First-principles data

Crystal; Symmetry; Method; Result
orthorhombic cesium zinc scandium selenide (CsZnScSe3); Cmcm; r2SCAN meta-GGA; volume of the conventional unit cell (24 atoms) 679.0 Å³
orthorhombic Cs2AgWS5H; Pmm2; HSE06 hybrid DFT; "volume of the conventional unit cell (Z = 1) 347.4 Å³; volume per atom 34.74 Å³"